When anatase titanium(IV) oxide is calculated with r2SCAN+U, the volume of the conventional unit cell (12 atoms) is 137.6 Å³ and the volume per atom is 11.47 Å³.
When CaSnCl4 [C2/m, no. 12] is calculated with rVV10, the volume of the conventional unit cell (Z = 2) is 344.0 Å³.